Q: What does r²SCAN, harmonic give for Pt3AuB in P-62m?
A: The phonon cutoff frequency from r2SCAN is 635 cm-1, the ω_min at cell-doubling q-points (r2SCAN, negative if imaginary) is 10 cm-1, the upper-to-lower edge frequency ratio of the lowest phonon band gap (r2SCAN, 1 if no gap) is 1.95, the one-dimensional root-mean-square displacement of platinum at 0 K from r2SCAN is 0.03161 Å, the average force constant of the Pt atoms from the r2SCAN meta-GGA is 177 N/m and the one-dimensional root-mean-square displacement of platinum at 298 K from r2SCAN is 0.085 Å.